1. CuNiCr₄Se₈ (F4̄3m, cubic), neutral vacant Ni site, Ni-rich: r2SCAN formation energy before relaxation 1.15 eV, Δμ_tot 0.7 μ_B
2. Tb₅Ru₁₉P₁₂ (P6̄2m, hexagonal), neutral vacant P site, site 3f at 0.81 0 0, P-rich: r2SCAN formation energy before relaxation 5.40 eV, change in total magnetic moment excluding 4f moments 0.0 μ_B
3. BiTe (P-3m1), neutral Te vacancy, site 2d at 1/3 2/3 0.06, Te-rich: r²SCAN+rVV10 formation energy before relaxation 1.92 eV, Δμ_tot 0.0 μ_B
4. Pt2B (P63/mmc), neutral Pt vacancy, Pt-rich: r2SCAN (remark: Another defect let the crystal relax to a form that is 26 meV per atom lower, so the crystal is unstable at 0 K, and these numbers are for the undistorted form) formation energy before relaxation 1.55 eV, Δμ_tot 0.0 μ_B
5. BaSc₂Si₃O₁₀ (P2₁/m, monoclinic), neutral vacant Sc site, Sc-rich: r2SCAN formation energy before relaxation 16.73 eV, Δμ_tot 1 μ_B
6. Ba6Au3In (P21/m), neutral Ba vacancy, site 2e at 0.03 0.25 0.39, Ba-rich: r2SCAN formation energy before relaxation 1.76 eV
7. SnTaS₂ (P6₃/mmc, hexagonal), neutral vacant Sn site, Sn-rich: r2SCAN formation energy before relaxation 0.41 eV, Δμ_tot 0.0 μ_B
8. Zr₆Cu₇Zn₁₆ (Fm3̄m, cubic), neutral vacant Cu site, site 4a at 0 0 0, Cu-rich: r2SCAN formation energy before relaxation 1.08 eV, Δμ_tot 0.0 μ_B
9. SrCo2Ge2 (I4/mmm), neutral Ge vacancy, Ge-rich: r2SCAN formation energy before relaxation 3.15 eV, Δμ_tot 0.0 μ_B
10. chalcopyrite cadmium germanium arsenide (I4̄2d, tetragonal), neutral vacant As site, As-rich: r²SCAN+rVV10 formation energy before relaxation 2.53 eV
11. La₃YO₆ (Ia3̄, cubic), neutral vacant La site, La-rich: r2SCAN formation energy before relaxation 14.78 eV, Δμ_tot 1 μ_B
12. BiTi₈O₇ (Cmmm, orthorhombic), neutral vacant O site, site 4j at 0 0.18 0.5, O-rich: r2SCAN formation energy before relaxation 5.95 eV
13. IrBi₂ (P2₁/c, monoclinic), neutral vacant Ir site, Ir-rich: r²SCAN+rVV10 formation energy before relaxation 1.53 eV, Δμ_tot 0.0 μ_B
14. LaIn₂ (Imma, orthorhombic), neutral vacant In site, In-rich: r2SCAN formation energy before relaxation 1.91 eV, Δμ_tot -0.3 μ_B
15. Zn4Se3S (R3m), neutral Zn vacancy, site 3a at 0 0 0.25, Zn-rich: r2SCAN formation energy before relaxation 3.88 eV, Δμ_tot 0.0 μ_B
16. Y₆MoO₁₂ (R3̄, rhombohedral), neutral vacant Y site, Y-rich: r2SCAN formation energy before relaxation 15.48 eV, Δμ_tot 1 μ_B
17. Sr₂Nb₅O₉ (P4/mmm, tetragonal), neutral vacant O site, site 2h at 0.5 0.5 0.16, O-rich: r2SCAN formation energy before relaxation 6.35 eV, Δμ_tot 0.0 μ_B
18. Sc₄MgPd₅ (P4/mmm, tetragonal), neutral vacant Sc site, site 2g at 0 0 0.4, Sc-rich: r2SCAN formation energy before relaxation 2.68 eV, Δμ_tot 0.0 μ_B
19. Ti₃TaC₄ (Cmmm, orthorhombic), neutral vacant C site, site 4i at 0 0.25 0, C-rich: r2SCAN formation energy before relaxation 1.50 eV, Δμ_tot 0.0 μ_B
20. fcc calcium (Fm3̄m, cubic), neutral Ca vacancy, Ca-rich: r2SCAN formation energy before relaxation 1.31 eV
21. Pr₃Au₃Bi₄ (I4̄3d, cubic), neutral vacant Au site, Au-rich: r²SCAN+rVV10 formation energy before relaxation 1.27 eV
22. Zr₅Os₄Ag (P4/mmm, tetragonal), neutral vacant Zr site, site 2g at 0 0 0.39, Zr-rich: r2SCAN formation energy before relaxation 3.37 eV
23. MnRuRhSb (F4̄3m, cubic), neutral vacant Ru site, Ru-rich: r2SCAN formation energy before relaxation 0.07 eV, Δμ_tot -1.9 μ_B
24. Nb₃WIr₄ (Pmmm, orthorhombic), neutral vacant Ir site, site 1f at 0.5 0.5 0, Ir-rich: r2SCAN formation energy before relaxation 3.56 eV, Δμ_tot 0.0 μ_B
25. Ta₂Ru₃Zn (P4/mmm, tetragonal), neutral vacant Zn site, Zn-rich: r2SCAN formation energy before relaxation 2.06 eV, Δμ_tot 0.0 μ_B
26. Mg3BN3 (P63/mmc), neutral N vacancy, site 2c at 1/3 2/3 0.25, N-rich: r2SCAN formation energy before relaxation 4.28 eV
27. Y₂PtSi₃ (P6/mmm, hexagonal), neutral vacant Y site, site 1a at 0 0 0, Y-rich: r2SCAN formation energy before relaxation 4.11 eV, Δμ_tot 0.0 μ_B
28. kyanite (Al2SiO5) (P-1), neutral Al vacancy, site 2i at 0.04 0.32 0.3, Al-rich: r2SCAN formation energy before relaxation 14.07 eV, Δμ_tot 3 μ_B
29. La6HfO12 (R-3), neutral La vacancy, La-rich: r2SCAN formation energy before relaxation 14.49 eV, Δμ_tot -1.1 μ_B